Computed values

Hf$_3$TaRh$_2$ [P4/mmm] by r2SCAN meta-GGA -> shear modulus of elasticity 58.1 GPa, modulus of elasticity in tension 157 GPa, lateral contraction ratio ν 0.35, crystallographic density D$_x$ 14.2 g/cm3, inverse volume compressibility 175 GPa, A$_U$ 0.66
BaBiO(BO$_3$) [Pnma] by r2SCAN meta-GGA -> Pugh's ratio B/G 1.76, speed of sound (longitudinal) 3.83 km/s, transverse wave speed c$_T$ 2.18 km/s, Debye sound velocity v$_D$ 2.42 km/s, T$_D$ 289 K, κ$_{min}$ 0.73 W/(m·K)
Pb2FePuO8 [Cmmm] by r2SCAN meta-GGA -> m$_h$* (∥ c) 2.4 mₑ, hole effective mass along b 3.6 mₑ, m$_h$* along a 4.3 mₑ
ordered Ba$_{0.25}$Sr$_{0.75}$BiO$_3$ [P1] by r2SCAN + spin-orbit coupling (remark: The undoped crystal's own electrons and holes change the coefficient by 10 μV/K or more up to 10¹⁸ per cm³ at 600 K and up to 10¹⁹ at 900 K, and the second set's often at heavier doping and lower temperature too. Those values, of which some even have their sign reversed, hang on the gap, and on giving electrons and holes the same relaxation time. r2SCAN usually makes a gap too narrow. HSE06 gives these bands a gap of 0.96 eV) -> undoped conductivity-to-relaxation-time ratio in the third most conductive principal direction at 300 K 4.9e-05 ×10¹⁸ per Ω m s, undoped conductivity-to-relaxation-time ratio in the third most conductive principal direction at 600 K 0.029 ×10¹⁸ per Ω m s, undoped conductivity-to-relaxation-time ratio in the third most conductive principal direction at 900 K 0.32 ×10¹⁸ per Ω m s
HfZrO₄(001) [P2₁] [ferroelectric hafnia (100)] deposited on Cu₂ZnGeS₄(001) [I4̄2m] by r2SCAN+rVV10 with HSE06 band edges -> valence band step from the substrate to the film -3.43 eV, conduction band step from the substrate to the film 0.626 eV
Ba$_3$W$_2$O$_9$ (01-12)/Sr$_3$SiO (100) by r2SCAN+rVV10 -> interface separation energy 0.701 J/m2, smallest cross-interface atomic separation 2.46 Å
Y$_4$Si$_2$C [C2/m] by r2SCAN meta-GGA -> net magnetization 0.16 T, spin polarization ratio at the Fermi level 52 %
Ba$_2$PbNb$_2$O$_8$ [R-3m] by HSE06 hybrid DFT -> mean atomic volume 17 Å3/atom
AlTa$_6$C$_3$S$_6$ [C2/m] by r2SCAN meta-GGA -> average net Bader charge per Al atom 2.37 e, average net Bader charge per Ta atom 1.83 e, average net Bader charge per C atom -2.04 e, average net Bader charge per S atom -1.21 e
ZnInAsSe [R3m] by HSE06 with spin-orbit coupling where it matters, at 300 K -> HSE06 hole DOS mass 0.35 mₑ
Ti3Nb3C4Si2 [P3m1] by r2SCAN meta-GGA -> bulk resistivity at room temperature 26 μΩ·cm
sinoite (disilicon dinitride oxide) by vdW-DF2 -> elastic stiffness c33 329 GPa, elastic stiffness c44 137 GPa, elastic stiffness c66 72.0 GPa